Simulation summary

The (110) face of Fe₆PtPdNi₂ (P4mm) (3.7 Å thin film) was studied in HSEsol, where its net magnetic moment equals 2.16 μB/atom.
rock-salt lanthanum monotelluride was studied in PBE0, where its elastic constant C33 equals 153 GPa, its elastic constant C44 equals 7.4 GPa and its elastic constant C66 equals 7.4 GPa.
MgZnPb (P63/mmc) was studied in HSE, where its formation energy equals 0.05 eV/atom.
Ta₅W₄Cu (P4/mmm) was studied in r²SCAN, where its mean Bader charge (Ta) equals 0.74 e, its mean Bader charge (W) equals -0.71 e and its mean Bader charge (Cu) equals -0.84 e.
Within r2SCAN+rVV10, Ba3Al2P4 (C2/c) (at 600 K) is found to have a lattice thermal conductivity (a) of 1.1 W/(m K), a lattice thermal conductivity (b) of 1.1 W/(m K) and a lattice thermal conductivity (c) of 1.0 W/(m K).
Hole transport in Al₂SbP (I4̄2d) was studied in HSE06 + SOC, where its Seebeck coefficient at 600 K (doping 1e+18 per cm³) equals 614 μV/K, its Seebeck coefficient at 600 K (doping 1e+19 per cm³) equals 419 μV/K, its Seebeck coefficient at 600 K (doping 1e+20 per cm³) equals 240 μV/K and its Seebeck coefficient at 600 K (doping 1e+21 per cm³) equals 102 μV/K.
Pnnm RuSb2(010) on Pn-3m Cu2O(110) was studied in r2SCAN+rVV10 with HSE06 band edges, where its valence offset (film less substrate) equals 0.652 eV and its conduction offset (film less substrate) equals -0.779 eV.
SrCa2F7 (Cm) was studied in HSE, where its theoretical band gap equals 2.85 eV.
Within r2SCAN+rVV10, Fr₃Cu₂Br₇ (I4/mmm) is found to have a plasma frequency of 2.02 eV, a rms Fermi velocity of 4.59 ×10⁵ m/s, a resistivity times mean free path of 56.0 ×10⁻¹⁶ Ω m², a lowest plasma frequency of 0.18 eV, a highest plasma frequency of 2.47 eV and a resistivity times mean free path along best axis of 37.5 ×10⁻¹⁶ Ω m².
Bi2N2Se3 (P-1) was studied in r2SCAN+rVV10, where its mean electron effective mass equals 0.20 m_e.
Within r²SCAN, CaHfZr₂N₄ (Imma) is found to have a quadrupole coupling size (Hf) of 267 MHz and a highest NQR line (Hf) of 57.2 MHz.
La₅B₂O₂N₄ (C2/m) was studied in r²SCAN, where its reflectance (450 nm) equals 17 %, its reflectance (550 nm) equals 12 %, its reflectance (633 nm) equals 20 % and its reflectance (650 nm) equals 23 %.